| compound | space group | system | functional | remark | result |
|---|---|---|---|---|---|
| RhSnY | No. 189 | - | PBEsol + SOC | - | Eliashberg coupling constant λ 0.56; percentage of the electron-phonon coupling constant λ from the three lowest branches 45 %; superconducting T$_{c}$ 0.98 K; anisotropic superconducting transition temperature 2.3 K; McMillan T$_{c}$ 1.2 K; T$_{c}$^AD 1.3 K |
| Bi$_{3}$HfK$_{3}$Se$_{8}$ | No. 166 | absolute temperature 300 K | r2SCAN+rVV10 | - | intragrain lattice thermal conductivity along a for a grain size of 100 nm 1.3 W m-1 K-1; κ$_{L}$ along b in a single 100 nm grain 1.3 W m-1 K-1; lattice thermal conductivity κ$_{L}$ of an individual 100 nm crystallite along the c axis 0.75 W m-1 K-1 |
| Pt$_{2}$ScZr | No. 38 | - | r²SCAN | - | Sc-3d N(E$_{F}$) per eV per Sc atom 0.67; Zr-4d N(E$_{F}$) per eV per Zr atom 0.81; Pt-5d N(E$_{F}$) per eV per Pt atom 0.12 |
| Au$_{2}$Ge$_{2}$Sr | No. 129 | - | r²SCAN | - | second-order elastic constant C$_{11}$ 115 GPa; second-order elastic constant C$_{12}$ 48.6 GPa; second-order elastic constant C$_{13}$ 71.3 GPa; second-order elastic constant C$_{33}$ 121 GPa; second-order elastic constant C$_{44}$ 20.0 GPa; second-order elastic constant C$_{66}$ 22.2 GPa |
| CdF$_{6}$K$_{2}$Pb | No. 14 | - | r²SCAN | - | principal component of the electric field gradient at the potassium site -1.36 ×10²¹ V/m²; η of the EFG at K 0.66; magnitude of the K quadrupole coupling constant 1.98 MHz; highest-frequency K NQR line 1.06 MHz; principal component of the electric field gradient at the lead site 3.68 ×10²¹ V/m²; η of the EFG at Pb 0.59 |
| Sc4Fe2Ga5 | P2/m | - | r²SCAN | - | distance between nearest iron atoms 2.29 angstrom; minimum iron–gallium bond distance d$_{min}$ 2.59 angstrom; distance between nearest gallium atoms 2.64 angstrom; minimum scandium–iron bond distance d$_{min}$ 2.71 angstrom |
| CoGa$_{6}$La | No. 123 | - | r2SCAN+rVV10 | - | electronic DOS in a window of about ±0.4 eV centered on the Fermi energy 0.390 states/eV per atom |
| Ag$_{2}$In$_{2}$S$_{5}$Zn | No. 8 | - | HSE06 + SOC | - | intrinsic Seebeck coefficient along the direction of highest electrical conductivity at 900 K -166 μV/K; Seebeck coefficient α without doping (second most conductive axis, T = 900 K) -634 μV/K; intrinsic thermopower along the third most conductive direction at 900 K -749 μV/K |
| Cu2ZnAl | Pmm2 | - | r²SCAN | metallic, and in good metals electrons carry most of the heat | bulk-to-shear modulus ratio 2.27; compressional wave velocity 5.45 km s⁻¹; sound velocity v$_{T}$ (shear mode) 2.87 km s⁻¹; mean sound speed 3.21 km s⁻¹; Debye temperature (Θ$_{D}$) 410 K; minimum lattice thermal conductivity 1.1 W m-1 K-1 |
| Ca$_{2}$InPt | No. 123 | - | r²SCAN | - | mean net atomic charge of Ca from Bader analysis 1.34 e; mean net atomic charge of Pt from Bader analysis -1.69 e; mean net atomic charge of In from Bader analysis -0.99 e |
| TlSrTiCl6 | Cc | - | r2SCAN+U+rVV10 | - | ΔE$_{hull}$ 36 meV per atom; crystal density 3.97 g/cm³; formation energy with SOC -2.015 eV atom⁻¹ |
| Al$_{4}$Sr$_{3}$Zn | No. 59 | - | r²SCAN | - | Fermi-level density of states 0.24 per eV per atom |
| WN(10$\bar{1}$0) (P$\bar{6}$m2) deposited on Ba$_{2}$ZrO$_{4}$(001) (I4/mmm) | - | - | r2SCAN+rVV10 | this method failed a lab check: work of separation | work of separation per unit area 1.47 J/m2 |
| B$_{6}$Ca$_{2}$O$_{11}$ | No. 14 | V$_{\mathrm{O}}$ center, crystallographic site 4e, x/a = 0.07, y/b = 0.2, z/c = 0.15 | r2SCAN with HSE06 band edges | further charges may be stable | zero-phonon energy for hole capture at a centre of charge +1 4.00 eV; d$_{FC}$ (hole capture, initial charge state +1) 2.45 eV; avg. phonon energy (h⁺ capture at q = +1) 98 meV; Huang–Rhys factor (lower bound) for hole capture in the +1 charge state 24.9; ΔE$_{b}$ (classical, nonradiative hole capture, q = +1) 0.25 eV; emission maximum assuming radiative hole capture by a center of charge +1 1.56 eV |
| KMgO$_{12}$Pb$_{2}$V$_{3}$Zn | No. 73 | - | r2SCAN+U | - | net magnetic moment μ 0.0 μB/atom |
| CaF$_{5}$Sb | No. 15 | - | r2SCAN shifted to the HSE06 gap | - | n(589 nm) for E ⊥ bc 1.61; n$_{b}$(589 nm) 1.63; index of refraction for c-polarized light (589 nm) 1.67 |